First-principles data

- LiInMo₂O₈ (space group P2₁/c, no. 14): r2SCAN quadrupole coupling size (In) 50.9 MHz, highest NQR line (In) 7.83 MHz
- ZnHPTeO₆ (001) (space group P2₁, no. 4): r2SCAN+D4 surface energy 0.4 J/m²
- BaRh₂Mg₃ (space group P6/mmm, no. 191): r2SCAN density of states within about 0.2 eV of the Fermi level 0.403 states/eV per atom
- Mn₂Al₉ (space group C2/m, no. 12), double counting: fixed, bands: r2scan, kelvin: 300: r2SCAN+DMFT at 300 K with a fixed double counting, paramagnetic paramagnet's gap by DMFT 0.0 eV, mass enhancement by DMFT 1.32, electronic heat capacity coefficient γ by DMFT, per formula unit 14.5 mJ/(mol K²), paramagnet's largest lasting local moment along one axis by DMFT 0.17 μB, largest instantaneous local moment along one axis by DMFT 1.91 μB
- amorphous Ge31Sb23Se25Te21: r2SCAN+rVV10 (remark: a learned potential made the glass; this method failed its lab check; its conductivities tend to be low) Allen-Feldman thermal conductivity at 300 K 0.168 W/(m K), thermal diffusivity at 300 K 0.126 mm²/s
- La3Pt2Ga3 (space group Cmcm): r2SCAN states at the Fermi level per eV per atom of its element (La 5d) 0.71, states at the Fermi level per eV per atom of its element (La 4f) 0.10, states at the Fermi level per eV per atom of its element (Pt 5d) 0.23, states at the Fermi level per eV per atom of its element (Ga 4s) 0.027, states at the Fermi level per eV per atom of its element (Ga 4p) 0.65
- PdGeS₃ (space group C2/m, no. 12), n-type carriers: HSE06+SOC Seebeck coefficient at 300 K (doping 1e+18 per cm³) -497 μV/K, Seebeck coefficient at 300 K (doping 1e+19 per cm³) -302 μV/K, Seebeck coefficient at 300 K (doping 1e+20 per cm³) -132 μV/K, Seebeck coefficient at 300 K (doping 1e+21 per cm³) -49 μV/K
- IrAsTe (space group P2₁3, no. 198): r2SCAN static dielectric constant 22
- Ba₂Rh₃Sn (space group R3̄m, no. 166): r2SCAN+rVV10 shear modulus 37 GPa, Young's modulus 97 GPa
- MgPdAl₆V₈O₃₂ (space group R3, no. 146): r2SCAN+rVV10 net magnetic moment 0.0 μB per atom
- Sr₂In₃Bi₂ (space group C2/m, no. 12): r2SCAN+rVV10 bulk modulus 36 GPa
- Fm-3m CaF2(111) on C2/c BiO2(001), fit 2: r2SCAN+rVV10 with HSE06 band edges valence offset (film less substrate) -2.45 eV, conduction offset (film less substrate) 4.73 eV